Task: estimate the r²SCAN result for Al₄Au₃PtSr₂ (#115).
Answer: shortest Au–Al bond length 2.55 angstrom, shortest Pt–Al bond length 2.55 angstrom and shortest Sr–Pt bond length 3.40 angstrom

Q: What does r²SCAN give for Sc4IrPt2Zn (R-3m)?
A: The shortest Sc–Ir bond length is 2.78 angstrom, the shortest Sc–Pt bond length is 2.81 angstrom and the shortest Sc–Zn bond length is 2.85 angstrom.